First-principles data

Calculations on CaNi2As2 (No. 129) with r2SCAN meta-GGA yield an imaginary part of the interband dielectric function at 0.5 eV of 64, an imaginary part of the interband dielectric function at 0.75 eV of 48, an imaginary part of the interband dielectric function at 1 eV of 33, an imaginary part of the interband dielectric function at 1.25 eV of 23, an imaginary part of the interband dielectric function at 1.5 eV of 13 and an imaginary part of the interband dielectric function at 2 eV of 8.4.
With r2SCAN meta-GGA, we obtain for Sc3Au4Ga2 (C2/m) an imaginary part of the interband dielectric function at 3 eV of 12 and an imaginary part of the interband dielectric function at 5 eV of 8.6.
With r2SCAN meta-GGA, we obtain for RhAuAl2 (No. 38) an imaginary part of the interband dielectric function at 0.5 eV of 68, an imaginary part of the interband dielectric function at 0.75 eV of 50, an imaginary part of the interband dielectric function at 1 eV of 31, an imaginary part of the interband dielectric function at 1.25 eV of 29, an imaginary part of the interband dielectric function at 1.5 eV of 21 and an imaginary part of the interband dielectric function at 2 eV of 14.
Calculations on VCuGaAl (No. 47) with r2SCAN meta-GGA yield an imaginary part of the interband dielectric function at 0.5 eV of 17, an imaginary part of the interband dielectric function at 0.75 eV of 13, an imaginary part of the interband dielectric function at 1 eV of 14, an imaginary part of the interband dielectric function at 1.25 eV of 18, an imaginary part of the interband dielectric function at 1.5 eV of 16 and an imaginary part of the interband dielectric function at 2 eV of 17.
Calculations on Zr2PdCu3Al2 (P3m1) with r2SCAN meta-GGA yield an imaginary part of the interband dielectric function at 0.5 eV of 47, an imaginary part of the interband dielectric function at 0.75 eV of 41, an imaginary part of the interband dielectric function at 1 eV of 24, an imaginary part of the interband dielectric function at 1.25 eV of 19, an imaginary part of the interband dielectric function at 1.5 eV of 16 and an imaginary part of the interband dielectric function at 2 eV of 19.
Calculations on NbWMoCr (No. 216) with r2SCAN meta-GGA yield an imaginary part of the interband dielectric function at 3 eV of 25 and an imaginary part of the interband dielectric function at 5 eV of 17.
With r2SCAN meta-GGA, we obtain for TiNb4Mo3 (No. 47) an imaginary part of the interband dielectric function at 0.5 eV of 119, an imaginary part of the interband dielectric function at 0.75 eV of 73, an imaginary part of the interband dielectric function at 1 eV of 49, an imaginary part of the interband dielectric function at 1.25 eV of 32, an imaginary part of the interband dielectric function at 1.5 eV of 26 and an imaginary part of the interband dielectric function at 2 eV of 24.
With r2SCAN meta-GGA, we obtain for Sc2Ni3Al (No. 194) an imaginary part of the interband dielectric function at 3 eV of 11 and an imaginary part of the interband dielectric function at 5 eV of 5.6.
With r2SCAN meta-GGA, we obtain for Ti2MnSi2 (No. 71) an imaginary part of the interband dielectric function at 3 eV of 14 and an imaginary part of the interband dielectric function at 5 eV of 9.9.
With r2SCAN meta-GGA, we obtain for AgCu2SiSe4 (No. 121) an imaginary part of the interband dielectric function at 0.5 eV of 21, an imaginary part of the interband dielectric function at 0.75 eV of 7.5, an imaginary part of the interband dielectric function at 1 eV of 5.6, an imaginary part of the interband dielectric function at 1.25 eV of 2.0, an imaginary part of the interband dielectric function at 1.5 eV of 1.3 and an imaginary part of the interband dielectric function at 2 eV of 0.43.
With r2SCAN meta-GGA, we obtain for BaNi2In5 (No. 71) an imaginary part of the interband dielectric function at 3 eV of 15 and an imaginary part of the interband dielectric function at 5 eV of 6.4.
With r2SCAN meta-GGA, we obtain for ordered Cs0.5Na0.5N2 (No. 141) an imaginary part of the interband dielectric function at 0.5 eV of 23, an imaginary part of the interband dielectric function at 0.75 eV of 13, an imaginary part of the interband dielectric function at 1 eV of 4.1, an imaginary part of the interband dielectric function at 1.25 eV of 1.3, an imaginary part of the interband dielectric function at 1.5 eV of 0.29 and an imaginary part of the interband dielectric function at 2 eV of 0.06.
Calculations on Ta2NbAl (No. 123) with r2SCAN meta-GGA yield an imaginary part of the interband dielectric function at 3 eV of 17 and an imaginary part of the interband dielectric function at 5 eV of 10.
With r2SCAN meta-GGA, we obtain for SrCu3P2 (No. 12) an imaginary part of the interband dielectric function at 3 eV of 11 and an imaginary part of the interband dielectric function at 5 eV of 8.5.
With r2SCAN meta-GGA, we obtain for Ta2WCo9 (P4/mmm) an imaginary part of the interband dielectric function at 3 eV of 30 and an imaginary part of the interband dielectric function at 5 eV of 8.0.
With r2SCAN meta-GGA, we obtain for SrPt3O4 (No. 223) an imaginary part of the interband dielectric function at 3 eV of 7.7 and an imaginary part of the interband dielectric function at 5 eV of 3.8.